Simulation summary

full-Heusler TiMn$_{2}$Si by r2SCAN => D$_{calc}$ 6.47 g/cm³, density of states at the Fermi level 0.64 per eV per atom
CdGd$_{2}$Se$_{4}$ (Fd$\bar{3}$m) by r2SCAN+rVV10 => energy above the ground-state hull 36 meV per atom, cohesive energy (E$_{coh}$) 4.68 eV atom⁻¹, D$_{calc}$ 6.06 g/cm³; vs measured: CdGd2Se4 (Th3P4 type, I-43d): density 7.1 g/cm³ (X-ray density)
MnAlGe (manganese aluminum germanide) (Cm) by r2SCAN => Fermi-level density of states 0.29 per eV per atom
Ca3Al2N4 (P21/c) by r2SCAN => shortest Al–N bond length 1.82 angstrom, shortest Ca–N bond length 2.33 angstrom